First-principles data

According to DFT (LDA), FePt$_6$Cu (No. 123) (remark: doubtful) has a spin-orbit-induced magnetic anisotropy energy (positive for an easy axis) of 0.079 meV atom⁻¹ and a K$_u$ of 0.915 MJ/m³. At the DFT (PBEsol) level, CrAu$_3$ (No. 139) (remark: doubtful) shows a spin-orbit-induced magnetic anisotropy energy (positive for an easy axis) of 0.394 meV atom⁻¹ and a K$_u$ of 3.866 MJ/m³. According to DFT (PBEsol), CoNi$_2$Zn (No. 123) (remark: doubtful) has a spin-orbit-induced magnetic anisotropy energy (positive for an easy axis) of -0.017 meV atom⁻¹ and a K$_u$ of -0.244 MJ/m³.